| Crystal | Space group | System | Method | E_f [eV atom⁻¹] |
|---|---|---|---|---|
| Y4Sc2WO12 | P1 | - | r2SCAN+rVV10 | -3.66 |
| CaBeSi2Sb4 | I-4 | - | r2SCAN | 0.01 |
| BaGa4Se7 | Pc | - | r2SCAN+rVV10 | -1.03 |
| GaN0.933P0.067 | P6_3mc | configurationally random alloy | r2SCAN | -0.58 |